Simulation summary

Ni2CuLa2 in Immm, orthorhombic was studied in r²SCAN+rVV10, where its heat of formation equals -0.24 eV per atom.
Within TM, Mn3Ta5 in P4/mmm, tetragonal (remark: doubtful: it includes the strain energy of another functional's geometry) is found to have a heat of formation of -0.22 eV per atom.
Within r2SCAN meta-GGA, HfSc4N4 in R-3m, rhombohedral is found to have a heat of formation of -1.92 eV per atom.
VHfS3Se in Pm, monoclinic was studied in HSE06 hybrid DFT (remark: doubtful: it includes the strain energy of another functional's geometry), where its heat of formation equals -1.29 eV per atom.
Zn4Au7Pt in P-1, triclinic was studied in r2SCAN meta-GGA, where its heat of formation equals -0.18 eV per atom.
Zr6Si2BC in C2/m, monoclinic was studied in TM (remark: doubtful: it includes the strain energy of another functional's geometry), where its heat of formation equals -0.81 eV per atom.
Within r2SCAN meta-GGA, SnWTa14 in Cmmm, orthorhombic is found to have a heat of formation of -0.01 eV per atom.
Fe3MgC in R-3m, rhombohedral was studied in r2SCAN meta-GGA, where its heat of formation equals 0.13 eV per atom.
Within r2SCAN meta-GGA, SnPt3Sr2Ge4 in P-4m2, tetragonal is found to have a heat of formation of -0.71 eV per atom.
Within r2SCAN meta-GGA, CuAgO2 in P21/c, monoclinic (remark: doubtful) is found to have a heat of formation of -0.51 eV per atom.
A statistically disordered mixed crystal of Nb0.278Ta0.722Si2 in P6222, hexagonal was studied in r2SCAN meta-GGA, where its heat of formation equals -0.48 eV per atom.
Pb2Mn2S3Te in Pm was studied in MACE-MPA-0 (machine-learned potential) (remark: not the ground state), where its heat of formation equals -0.41 eV per atom.
Nb5Ga in Cmmm was studied in GGA-PBEsol, where its heat of formation equals -0.14 eV per atom.
Cd3Se2O6Cl2 in C2/m, monoclinic was studied in r2SCAN meta-GGA, where its heat of formation equals -1.16 eV per atom.
Within DFT-LDA, SbInF6 in R-3, rhombohedral (remark: doubtful: it includes the strain energy of another functional's geometry) is found to have a heat of formation of -2.56 eV per atom.
Within WC, Ag2Cs3I in P4/mmm, tetragonal (remark: doubtful: it includes the strain energy of another functional's geometry) is found to have a heat of formation of -0.52 eV per atom.
VAlO4 in C2/m, monoclinic was studied in WC (remark: doubtful: it includes the strain energy of another functional's geometry), where its heat of formation equals -2.73 eV per atom.
Within HSE06 hybrid DFT, Pb2ZrTiO6 in R3m is found to have a heat of formation of -2.44 eV per atom.
Within r2SCAN meta-GGA, Cu2NiSiO4 in P2/m is found to have a heat of formation of -1.55 eV per atom.
Within SCAN, NiGe in I4/mmm, tetragonal (remark: doubtful: it includes the strain energy of another functional's geometry) is found to have a heat of formation of -0.20 eV per atom.
ordered Sr0.5Ca0.5Se in R-3m, rhombohedral was studied in r²SCAN+rVV10, where its heat of formation equals -2.35 eV per atom.
In experiments on MoSi2 (I4/mmm), the formation enthalpy is -31.48 kcal/mol (298 K). α-MoSi2 was studied in r2SCAN meta-GGA, where its heat of formation equals -0.47 eV per atom.
Within r2SCAN meta-GGA, GaIrSi in P2/c, monoclinic (2/2 superlattice) is found to have a heat of formation of -0.52 eV per atom.
Within r²SCAN+rVV10, Rb2TiI6 in Fm-3m is found to have a heat of formation of -1.26 eV per atom.